When Ta3Mo7 in #12 is calculated with r²SCAN, the C11 is 428 GPa, the C12 is 161 GPa, the C13 is 172 GPa, the C22 is 389 GPa, the C23 is 210 GPa and the C33 is 383 GPa.